Q: What does MGGAC give for Mg4Mo3WN8 in Imm2, #44 (biaxially strained by -3% in the (001) plane)?
A: The hole effective mass mh* harmonically averaged over directions is 0.374 m_0.

Q: What does r²SCAN give for the (10-14) surface of Mo2TcC in R-3m, #166?
A: The work function is 4.57 eV.

Task: estimate the PET-MAD-S 1.6 (machine-learned potential) result for CdHgTiSe4 in I-4, #82.
Answer: compression modulus 28 GPa

Q: What does PBEsol give for MgCdZn4Te6 in P3m1, #156?
A: The average volume per atom is 29.7 A^3/atom.